DFT results

K3SnTe3 (P21/c) | r²SCAN+rVV10 | unit cell volume (28 atoms): 1107 Å³ | volume per atom: 39.53 Å³
rhombohedral MgCdPt3Si (R3m, No. 160) | PBEsol | unit cell volume (hexagonal axes, 18 atoms): 290.3 Å³
cubic NaMoAl2F6 (Fm-3m, No. 225) | r2SCAN | unit cell volume: 619.6 Å³ | number of formula units Z: 4
MgCdZn2S4 (I-4) | r2SCAN | unit cell volume: 346.7 Å³ | number of formula units Z: 2 | volume per atom: 21.67 Å³
rhombohedral GaAlO3 (R3, No. 146) | PET-OMat-S (machine-learned potential) | unit cell volume (hexagonal axes): 295.0 Å³ | number of atoms in the cell: 30
AsSeCl (P3m1) | MACE-MPA-0+D3(BJ) (machine-learned potential) | unit cell volume: 78.01 Å³ | number of formula units Z: 1 | volume per atom: 26.00 Å³
Ti2SnSi3O12 (P1) | SevenNet-0+D3(BJ) (machine-learned potential) | unit cell volume: 277.1 Å³ | number of atoms in the cell: 18 | volume per atom: 15.39 Å³
Ba2IrO4 (I4/mmm) | PBEsol | unit cell volume (14 atoms): 211.0 Å³
TaAu2 (Cmmm) | r²SCAN+SOC | unit cell volume (Z = 2): 102.0 Å³
Ru2Pt (P-3m1) | r²SCAN+rVV10 | unit cell volume (Z = 1): 42.31 Å³
TiTa2Al2 (P4/mbm) | SCAN | unit cell volume: 165.0 Å³ | number of formula units Z: 2
C14H14N12O6Zn (P-1) | r²SCAN+rVV10 | unit cell volume (47 atoms): 447.9 Å³ | volume per atom: 9.530 Å³
cubic KCaAs (F-43m, No. 216) | r²SCAN+rVV10 | unit cell volume (Z = 4): 389.5 Å³
Pd2AlPb (P21/c) | r2SCAN | unit cell volume (16 atoms): 293.5 Å³ | volume per atom: 18.35 Å³
Li4Ir7As6 (Im-3m) | r2SCAN | unit cell volume (34 atoms): 511.0 Å³ | volume per atom: 15.03 Å³
monoclinic Ca3Ga2P4 (C2/c, No. 15) | r²SCAN+rVV10 | unit cell volume (36 atoms): 793.1 Å³ | volume per atom: 22.03 Å³
orthorhombic Sc2Co3Cu4 (Fmmm, No. 69) | MACE-MPA-0 (machine-learned potential) | unit cell volume: 486.6 Å³ | number of atoms in the cell: 36
tetragonal CuAl4 (I4/mmm, No. 139) | EAM (force field) | unit cell volume: 157.5 Å³ | number of atoms in the cell: 10
monoclinic BiHfOF5 (P21/m, No. 11) | r2SCAN | unit cell volume: 221.8 Å³ | number of atoms in the cell: 16
monoclinic Li2ZrGeSe4 (P2/m, No. 10) | r2SCAN | unit cell volume: 169.4 Å³ | number of atoms in the cell: 8
trigonal K2AlF6 (P-3m1, No. 164) | OFR2 | unit cell volume (Z = 1): 120.8 Å³
orthorhombic KTlCdSiS4 (I222, No. 23) | r2SCAN | unit cell volume (16 atoms): 391.5 Å³
trigonal InAlNSb (P3m1, No. 156) | PET-OMAD-S (machine-learned potential) | unit cell volume: 85.54 Å³ | number of atoms in the cell: 4
tetragonal V4NbC5 (I4/mmm, No. 139) | PET-OMat-S (machine-learned potential) | unit cell volume: 191.9 Å³ | number of atoms in the cell: 20